TPSS run on Hg3 S1 Te3 Zn1 (R3m, rhombohedral) (remark: doubtful: it includes the strain energy of another functional's geometry) finished: heat of formation = -0.18 eV atom⁻¹